DFT results

Calculations on electrons as charge carriers in ThSe2 (space group #62) with HSE06 with spin–orbit coupling yield a highest power factor over relaxation time (300 K) of 3.6 ×10¹⁰ W/(m K² s), a highest power factor over relaxation time (600 K) of 9.1 ×10¹⁰ W/(m K² s) and a highest power factor over relaxation time (900 K) of 16 ×10¹⁰ W/(m K² s).
Calculations on the C16H14FeN6S4(10-1) surface (space group #2) (S termination above S (out of CS), C (out of CS), H, C and H3N, from the bulk band edges) with r2SCAN+rVV10 yield a surface ionization energy of 5.05 eV.
Calculations on ordered Hf2Ni2GaSb0.5As0.5 (space group #5) with r²SCAN yield a magnetic moment of 0.00 μB per atom.
Calculations on C6H10O5 (space group #5) with r2SCAN with spin–orbit coupling yield a valence spin splitting of 0.00 meV and a conduction spin splitting of 0.00 meV.
Calculations on LaNi5Al7 (space group #44) with r²SCAN yield a resistivity times mean free path along worst axis of 50.0 ×10⁻¹⁶ Ω m².
With GGA-PBEsol, we obtain for Zr2GaN (space group #166) a formation energy of -1.25 eV per atom.
Calculations on CuC3NH4I (space group P-1) with r2SCAN+rVV10 and r2SCAN yield a strongest infrared line of 1512 cm-1, a strongest infrared line's intensity of 146 km/mol, a total infrared intensity of 657 km/mol and a highest polar longitudinal frequency of 3161 cm-1.
With r²SCAN, we obtain for the 189Os Mössbauer effect in LiOsO3 (space group #167) an isomer shift against a source of ¹⁸⁹Ir (Os) of 0.03 mm/s.
Calculations on ScAu3 (space group Pmmn) with r²SCAN yield a vibrational free energy (50 K) of 19 meV/atom, a vibrational free energy (100 K) of 12 meV/atom, a vibrational free energy (200 K) of -16 meV/atom, a vibrational free energy (298 K) of -56 meV/atom, a vibrational free energy (600 K) of -223 meV/atom and a vibrational free energy (1000 K) of -505 meV/atom.
Calculations on La2MgPt3Sn4 (space group #115) with r²SCAN yield a volume of 23.2 Å³ per atom.
Calculations on Be2Hg2Zn3Te7 (space group R3m) with PET-OMat-S (machine-learned potential) yield a volume of 29.5 Å³ per atom.
Calculations on MgZr3Tc8 (space group #156) with r²SCAN yield a magnetic moment of 0.00 μB per atom.
Calculations on BaCaCoF6 (space group #163) with r2SCAN+U yield a field gradient Vzz (Ba) of -4.35 ×10²¹ V/m², a field gradient's asymmetry (Ba) of 0.00, a quadrupole coupling size (Ba) of 24.8 MHz, a highest NQR line (Ba) of 12.4 MHz, a field gradient Vzz (Ca) of 2.30 ×10²¹ V/m² and a field gradient's asymmetry (Ca) of 0.00.
Calculations on SrPdAuSn2 (space group #129) with r²SCAN yield a formation energy of -0.67 eV per atom.
Calculations on C14H14OSe (space group #2) with r2SCAN+rVV10 yield a field gradient Vzz (O) of 15.2 ×10²¹ V/m², a field gradient's asymmetry (O) of 0.76, a quadrupole coupling size (O) of 9.38 MHz, a highest NQR line (O) of 2.58 MHz, a field gradient Vzz (Se) of -52.3 ×10²¹ V/m² and a field gradient's asymmetry (Se) of 0.59.
With r2SCAN+U+rVV10, we obtain for alpha-CuV2O6 (space group P-1) a bulk modulus of 97 GPa.